Calculations on Ba3Fe4Ge16 (I4/mmm) with DFT-PBE yield a volume of the conventional unit cell (Z = 2) of 931.5 Å³. With MACE-MPA-0+D3(BJ) (machine-learned potential), we obtain for ZrPtS₄ (P2/c, #13) a volume of the conventional unit cell (Z = 2) of 246.5 Å³. With DFT-PBEsol, we obtain for Ca₂HfS₄ (I4/mmm, #139) a unit-cell volume of 332.6 Å³ and a number of formula units Z of 2. With rigid-ion Morse (force field), we obtain for SnGeO4 (Cmmm) a unit cell volume of 127.6 Å³, a number of formula units Z of 2 and a volume per atom of 10.64 Å³. With r2SCAN+D3(BJ), we obtain for ZrTiAg (I4mm, #107) a unit cell volume (6 atoms) of 112.6 Å³ and a volume per atom of 18.76 Å³. Calculations on SrIr4B4 (P42/n) with DFT (r2SCAN) yield a unit cell volume (18 atoms) of 234.4 Å³. Calculations on Sr₄ScHO₅ (I4̄, #82) with DFT (r2SCAN) yield a volume of the conventional unit cell (22 atoms) of 359.0 Å³ and a volume per atom of 16.32 Å³. With HSE06+D3, we obtain for CuGeAsTe (R3m, #160) a unit cell volume (hexagonal axes, Z = 3) of 281.8 Å³. With EAM (force field), we obtain for CoCu₅Pd₃ (Imm2, #44) a conventional cell volume (Z = 2) of 232.2 Å³. With r2SCAN+D4, we obtain for Bi(TeO₃)F (P2₁, #4) a unit cell volume of 183.1 Å³ and a number of atoms in the cell of 12. With MACE-MPA-0 (machine-learned potential), we obtain for Ca₂LaAsO₆ (P2₁/c, #14) a cell volume (20 atoms) of 267.7 Å³. With DFT (r2SCAN), we obtain for MgCd₂ZnS₄ (I4̄2m, #121) a unit-cell volume of 369.4 Å³, a number of formula units Z of 2 and a volume per atom of 23.09 Å³. Calculations on Mn3Fe8Co (R32) with PET-OMat-S (machine-learned potential) yield a cell volume (hexagonal axes, Z = 3) of 370.0 Å³ and a volume per atom of 10.28 Å³. With DFT-PBEsol, we obtain for MgLa2TiO6 (R-3) a volume of the conventional unit cell (hexagonal axes, Z = 3) of 358.7 Å³. With GFN1-xTB (tight binding), we obtain for B₂NP (P4̄m2, #115) a cell volume (4 atoms) of 35.47 Å³. With hybrid DFT (HSE06), we obtain for MgV5O12 (P1) a conventional cell volume of 242.3 Å³ and a number of formula units Z of 1.